DFT results

| compound | symmetry | method | result |
|---|---|---|---|
| Sc5SeP4 | R-3m, #166 | DFT-r2SCAN | volume of the unit cell (hexagonal axes) 573.7 Å³; number of atoms in the cell 30 |
| Cu2MgSnS4 | P-3m1 | DFT-PBE | volume of the unit cell 186.5 Å³; number of atoms in the cell 8; volume per atom 23.31 Å³ |
| VW2 | I4/mmm | SevenNet-0 (machine-learned potential) | volume of the unit cell 91.44 Å³; number of formula units Z 2; volume per atom 15.24 Å³ |
| TiBa2O4 | I4/mmm, #139 | CHGNet 0.3.0 (machine-learned potential) | volume of the unit cell 222.1 Å³; number of formula units Z 2 |
| Sn3Sb2Te3 | R3m, #160 | r2SCAN+rVV10 | volume of the unit cell (hexagonal axes) 768.0 Å³; number of atoms in the cell 24 |
| Sn2TiSiO8 | Pm | rigid-ion Morse (force field) | volume of the unit cell (Z = 1) 127.8 Å³ |
| Ti3Sb | Pm-3m, #221 | PET-OMat-S (machine-learned potential) | volume of the unit cell 71.34 Å³; number of atoms in the cell 4; volume per atom 17.84 Å³ |
| Ir2RuNi | I4/mmm, #139 | DFT-r2SCAN | volume of the unit cell (8 atoms) 105.6 Å³ |
| BiRbLi2I6 | Fm-3m, #225 | SevenNet-0 (machine-learned potential) | volume of the unit cell (40 atoms) 2128 Å³ |
| Al3Cu3Pt2 | P-62m, #189 | optB88-vdW | volume of the unit cell (Z = 1) 114.9 Å³; volume per atom 14.36 Å³ |
| PN2H | C2 | DFT-r2SCAN | volume of the unit cell 551.6 Å³; number of atoms in the cell 40 |
| B32 ZnLi | - | DFT-PBEsol | volume of the unit cell 220.3 Å³; number of formula units Z 8 |
| SnNa2Cl6 | Fm-3m, #225 | DFT-PBEsol | volume of the unit cell 924.5 Å³; number of formula units Z 4; volume per atom 25.68 Å³ |
| GaTiB | P-6m2, #187 | OFR2 | volume of the unit cell (3 atoms) 36.25 Å³ |
| C14H10F2O4S2 | P-1, #2 | r2SCAN+rVV10 | volume of the unit cell 659.2 Å³; number of formula units Z 2 |
| AlN | P6122, #178 | DFT-r2SCAN | volume of the unit cell 193.1 Å³; number of atoms in the cell 12 |